1. Al₂PtPdZr₂ (P-6m2): r2SCAN meta-GGA perceptual lightness L* 77, CIELAB a* 4, CIE b* -3, C* (CIELAB color) 5
2. Zn₃CdSe₃Te (P3m1), uniaxially strained by -0.75% along [11-20]: GGA-PBEsol ΔE vs. the undeformed cell 0.193 meV/atom, σ (uniaxial, tension positive) -0.386 GPa
3. Co₉Mg₂Sc (R-3m): r2SCAN meta-GGA Co–Co nearest-neighbor distance 2.39 Å, shortest Sc–Co bond length 2.78 Å, shortest Mg–Co bond length 2.80 Å
4. FeTa₃P₆O₂₄ (R3): r2SCAN+U number of 2p electrons per oxygen atom in filled states 5.0, DOS-weighted average of E − E_VBM over occupied O 2p states -2.98 eV
5. Ga₅ZnSc (P4/mmm): HSE06 hybrid DFT wavenumber of the lowest-lying optical phonon at the Brillouin zone centre (negative if imaginary) 55.31 cm⁻¹
6. Ga₂Cs₄S₅ (P-1): r2SCAN+rVV10 average Bader charge of Cs 0.80 e, average Bader charge of Ga 1.27 e, average Bader charge of S -1.15 e
7. Cr₃MoV₄ (Pmmm): r2SCAN meta-GGA mean imaginary part of the interband dielectric function from 800 to 2500 nm 30
8. Zn₄CdSeTe₄ (Imm2): vdW-DF3-opt2 formation energy -0.44 eV atom⁻¹